Simulation summary

Formula; Space group; Method; Result
rorisite (calcium chloride fluoride); -; r2SCAN meta-GGA; "unit cell volume (Z = 2) 102.8 Å³; volume per atom 17.13 Å³"
Th3Ni2B2C3; I4/mmm; r2SCAN meta-GGA; "unit cell volume (20 atoms) 289.0 Å³; volume per atom 14.45 Å³"
luzonite AlGa3As4; P-43m; PW91; "unit cell volume 190.3 Å³; number of atoms in the cell 8"
In2Ga3NAs4; R3m; GGA-PBEsol; unit cell volume (hexagonal axes, Z = 3) 665.3 Å³
Pt2Ag5; No. 12; HSEsol+SOC; unit cell volume (Z = 2) 225.3 Å³
Ta2VSi2C5; No. 156; PET-MAD-S 1.6 (machine-learned potential); unit cell volume (10 atoms) 120.3 Å³
zinc(II) selenide; No. 186; r2SCAN meta-GGA; unit cell volume (Z = 10) 454.8 Å³
ThZr7O8Se8; R3; r2SCANh; unit cell volume (hexagonal axes, 72 atoms) 1231 Å³